First-principles data

Zn3BeTe4 (space group I-42m), Zn self-interstitial | DFT-HSE06 (remark: further charges may be stable) | transition level above valence band (+2/+1): 1.23 eV | transition level below conduction band (+2/+1): 1.55 eV | transition level above valence band (+1/0): 1.48 eV | transition level below conduction band (+1/0): 1.31 eV | transition level above valence band (0/-2): 2.46 eV | transition level below conduction band (0/-2): 0.33 eV
iridium diphosphide (IrP2) (space group P21/c), Si at the P position, 4e (0.34, 0.62, 0.13) | DD-RSH-CAM | transition level above valence band (0/-1): 0.02 eV | transition level below conduction band (0/-1): 0.92 eV
AgCd2AlTe4 (space group I-42m), Al antisite on the Cd site | DFT-HSE06 | transition level above valence band (+1/0): 1.81 eV | transition level below conduction band (+1/0): 0.02 eV
diamond cubic Si (space group Fd-3m), Ag on Si's site | DFT-HSE06 | transition level above valence band (+1/0): 0.16 eV | transition level below conduction band (+1/0): 0.98 eV | transition level above valence band (0/-1): 0.79 eV | transition level below conduction band (0/-1): 0.35 eV | transition level above valence band (-1/-2): 1.12 eV | transition level below conduction band (-1/-2): 0.03 eV [expt.: Si (Fd-3m): defect level above the valence band = 0.34 eV (for Ag, donor, Ag(D) centre), defect level below the conduction band = 0.79 eV (for Ag, donor), defect level above the valence band = 0.34 eV (for Ag, 300 K, acceptor), defect level below the conduction band = 0.55 eV (for Ag, acceptor, substitutional, DLTS)]